Computed values

Formula & Space group & Functional & Result \\
\hline
InCuSrSe3 & P2_1/m, no. 11 & PET-MAD-S 1.6+D3(BJ) (machine-learned potential) & unit cell volume 287.3 Å³; number of atoms in the cell 12 \\
CoNi2Mn & I4/mmm, no. 139 & SevenNet-l3i5 (machine-learned potential) & unit cell volume 89.85 Å³; number of atoms in the cell 8 \\
Cr4Pr3Si6C2 & Cmmm, no. 65 & PBE & unit cell volume 469.8 Å³; number of formula units Z 2 \\
Mg3PtPd2 & P4/mmm & HISS & unit cell volume (Z = 1) 93.80 Å³ \\
Tl2TiO3 & Pnma & r²SCAN & unit cell volume (24 atoms) 464.2 Å³ \\
theta-Al2O3 & - & PBEsol & unit cell volume 188.6 Å³; number of atoms in the cell 20 \\
Zr29Si8C8N30 & P-3m1, no. 164 & r²SCAN & unit cell volume 879.0 Å³; number of atoms in the cell 75; volume per atom 11.72 Å³ \\
Se & P3_121, no. 152 & LDA & unit cell volume (3 atoms) 68.62 Å³ \\